Calculated properties

Q: What does r2SCAN with spin–orbit coupling give for LiCa2C3H in P4/mbm?
A: The undoped Seebeck coefficient α at 900 K (scattering rate ∝ DOS) is 785 μV/K.

Task: estimate the the study of a defect (r2SCAN, against HSE06's band edges, with one trapped carrier's self-interaction removed) result for the point defect Na_Be in Be2 In1 Li1 Te4 in Pc.
Answer: ΔHf of the defect at EF = E_VBM + Eg/2 in its most favorable growth limit 0.85 eV